{"formula": "Cu3NbSeS3", "sg": "No. 160", "xc": "DFT-r2SCAN", "highest polar longitudinal frequency [cm-1]": 437}
{"formula": "Ba3CaRu2O9", "sg": "P-3m1", "xc": "PBEsol+U", "highest polar longitudinal frequency [cm-1]": 758}
{"formula": "BiIn2IrO8", "sg": "Cmmm", "xc": "r2SCAN and PBEsol+U", "highest polar longitudinal frequency [cm-1]": 675}
{"formula": "AgZnInSe3 (silver zinc indium selenide)", "sg": "No. 8", "xc": "r2SCAN and r2SCAN+rVV10", "highest polar longitudinal frequency [cm-1]": 250}